Calculated properties

Mg₃Rh₂Ag₂ in Cmmm | DFT (r2SCAN) | E above hull 63 meV per atom | crystal binding energy relative to isolated atoms 3.42 eV atom⁻¹ | electronic density of states at the Fermi level N(E_F) 0.30 per eV per atom | bare Sommerfeld coefficient 5.04 mJ/(mol K²) | ρ 7.12 g cm⁻³
VCoSi in F4̄3m | DFT (r2SCAN) | entropy of lattice vibrations at 50 K 1.2 J/(mol K) | entropy of lattice vibrations at 100 K 9.6 J/(mol K) | entropy of lattice vibrations at 200 K 36.0 J/(mol K) | entropy of lattice vibrations at 298 K 59.1 J/(mol K) | entropy of lattice vibrations at 600 K 106.8 J/(mol K) | entropy of lattice vibrations at 1000 K 143.7 J/(mol K)
MgZrTi₂C in P4/mmm | DFT (r2SCAN) | E above hull 88 meV per atom | crystal binding energy relative to isolated atoms 5.25 eV atom⁻¹ | electronic density of states at the Fermi level N(E_F) 0.34 per eV per atom | bare Sommerfeld coefficient 4.05 mJ/(mol K²) | ρ 4.44 g cm⁻³
Mg₂Sc₆N in Fm3̄m | PET-OMAD-S (machine-learned potential) | wavenumber of the lowest-lying optical phonon at the Brillouin zone centre (negative if imaginary) 83.30 cm^-1 | average linear thermal expansion coefficient at room temperature 9.899 10⁻⁶/K | mean Gruneisen parameter ⟨γ⟩ (300 K) 0.974 | isobaric heat capacity at room temperature 205.38 J/(mol K) | absolute entropy at 298.15 K 248.40 J/(mol K)
Ta3Mo in P4/nmm, (001) surface, 13.0 Å film | PBEsol+DMFT | electronic specific heat coefficient C_el/T 6.592 mJ/(mol K²)
PrCoGe₃ in I4mm, (100) surface, film thickness 4.2 Å | PBEsol+DMFT | electronic specific heat coefficient C_el/T 13.315 mJ/(mol K²)
amorphous C38Si24B20N18 at 3.048 g/cm³ | r2SCAN+rVV10 (remark: a learned potential made the glass) | vibrational contribution to the entropy at room temperature 0.937 k_B per atom | zero-point energy 127 meV per atom
CsLaS₂ in R3̄m | r2SCAN+rVV10 | constant-volume heat capacity at 50 K 39.6 J/(mol K) | constant-volume heat capacity at 100 K 70.4 J/(mol K) | constant-volume heat capacity at 200 K 90.4 J/(mol K) | constant-volume heat capacity at 298 K 95.2 J/(mol K) | constant-volume heat capacity at 600 K 98.8 J/(mol K) | constant-volume heat capacity at 1000 K 99.2 J/(mol K)
Ca3Pa2PuP6 in C2/m | DFT (r2SCAN) | E above hull 18 meV per atom | crystal binding energy relative to isolated atoms 5.02 eV atom⁻¹ | electronic density of states at the Fermi level N(E_F) 0.56 per eV per atom | bare Sommerfeld coefficient 15.7 mJ/(mol K²) | ρ 5.83 g cm⁻³ | ΔH_f (incl. SOC) -1.488 eV atom⁻¹
Y₂AuAl₃ in Cm | DFT (r2SCAN) | E above hull 32 meV per atom | crystal binding energy relative to isolated atoms 4.44 eV atom⁻¹ | electronic density of states at the Fermi level N(E_F) 0.47 per eV per atom | bare Sommerfeld coefficient 6.60 mJ/(mol K²) | ρ 6.00 g cm⁻³ | ΔH_f (incl. SOC) -0.716 eV atom⁻¹
Hf₃Cu₂Zn₉ in Immm | DFT (r2SCAN) | E above hull 30 meV per atom | crystal binding energy relative to isolated atoms 3.07 eV atom⁻¹ | electronic density of states at the Fermi level N(E_F) 0.41 per eV per atom | bare Sommerfeld coefficient 13.7 mJ/(mol K²) | ρ 9.81 g cm⁻³ | ΔH_f (incl. SOC) -0.203 eV atom⁻¹
Cu₃TcBr₂F₆ in C2/m | DFT (r2SCAN) | E above hull 58 meV per atom | crystal binding energy relative to isolated atoms 3.71 eV atom⁻¹ | electronic density of states at the Fermi level N(E_F) 0.33 per eV per atom | bare Sommerfeld coefficient 9.5 mJ/(mol K²) | ρ 4.34 g cm⁻³
Sm₂Co(SO₄)₂(TeO₃)₂ in P1̄ | r2SCAN+U | constant-volume heat capacity at 50 K 80 J/(mol K) | constant-volume heat capacity at 100 K 181 J/(mol K) | constant-volume heat capacity at 200 K 300 J/(mol K) | constant-volume heat capacity at 298 K 372 J/(mol K) | constant-volume heat capacity at 600 K 466 J/(mol K) | constant-volume heat capacity at 1000 K 500 J/(mol K)
Pt2NiCu3 in C2/m | PBEsol+DMFT | electronic specific heat coefficient C_el/T 10.386 mJ/(mol K²)
SrMgAgSi2 in I-4m2 | DFT (r2SCAN) | E above hull 10 meV per atom | crystal binding energy relative to isolated atoms 3.52 eV atom⁻¹ | electronic density of states at the Fermi level N(E_F) 0.21 per eV per atom | bare Sommerfeld coefficient 2.45 mJ/(mol K²) | ρ 4.35 g cm⁻³
La₃Ni₄In₂ in C2/m | DFT (r2SCAN) | E above hull 69 meV per atom | crystal binding energy relative to isolated atoms 4.30 eV atom⁻¹ | electronic density of states at the Fermi level N(E_F) 0.63 per eV per atom | bare Sommerfeld coefficient 13.41 mJ/(mol K²) | ρ 7.58 g cm⁻³